DFT results

formula & space group & theory & remark & result \\
\hline
iron pernitride (FeN2) & Pnnm & r2SCAN & - & elastic modulus (E) 367 GPa \\
a-SiN1.174 (mass density 2.365 g cm⁻³) & - & r²SCAN+rVV10 & a learned potential made the glass & elastic modulus (E) 160.520 GPa; bond length averaged over all bonds 1.790 angstrom; formation energy -0.867 eV atom⁻¹; calculated pressure -7.903 GPa \\